First-principles data

| Compound | Space group | Theory | Lightness (L*) | a* | Yellowness (b*) | C* |
|---|---|---|---|---|---|---|
| Ta4NbW3 | Pmmm | r2SCAN meta-GGA | 75 | 3 | 0.00 | 3 |